Computed values

Ti2Fe3Sn2 (R3m) was studied in DFT (r2SCAN), where its computed band gap equals 0.00 eV.